DFT results

When HfZr2Ta2O11 (C2) (temperature: 300) is calculated with DFT-HSE06, the c-axis lattice thermal conductivity at 300 K from the Boltzmann transport equation with HSE06 is 2.59 W/m-K.